First-principles data

According to PET-OMat-S+D3(BJ) (machine-learned potential), InGaSbAlAs4 (I-4) has a cell volume V of 428.5 Å³, a number of formula units Z of 2 and a volume per atom of 26.78 Å³.